First-principles data

hexagonal RuRh [P6̄m2, no. 187]
functional: PBE
density: 12.19 g/cm³
energy above competing phases: 26 meV/atom
cohesive energy: 6.22 eV/atom
states at Fermi level: 1.13 per eV per atom

hexagonal LaAuSn [P6₃/mmc, no. 194]
functional: r2SCAN
density: 9.35 g/cm³
energy above competing phases: 18 meV/atom
cohesive energy: 4.48 eV/atom
states at Fermi level: 0.23 per eV per atom

rhombohedral tantalum carbosulfide (Ta₂CS₂) [R3̄m, no. 166]
functional: HSE06+D3
density: 9.83 g/cm³

tetragonal CsRb₂BN₂ [P4₂/mnm, no. 136]
functional: r²SCAN+rVV10
density: 4.15 g/cm³
energy above competing phases: 28 meV/atom
cohesive energy: 3.59 eV/atom

monoclinic potassium pyrovanadate (K₄V₂O₇) [C2/m, no. 12]
functional: r2SCAN
density: 2.72 g/cm³
energy above competing phases: -9 meV/atom
cohesive energy: 4.98 eV/atom

hexagonal KPd₃Pb₅ [P6/mmm, no. 191]
functional: r2SCAN
density: 9.67 g/cm³
states at Fermi level: 0.61 per eV per atom

trigonal Ni₂PdGa₂ [P3m1, no. 156]
functional: PBE
density: 8.40 g/cm³
energy above competing phases: 106 meV/atom
cohesive energy: 4.05 eV/atom
states at Fermi level: 0.46 per eV per atom

orthorhombic NbRhGe [Pnma, no. 62]
functional: r2SCAN
density: 9.65 g/cm³
energy above competing phases: -109 meV/atom
cohesive energy: 5.91 eV/atom
states at Fermi level: 0.20 per eV per atom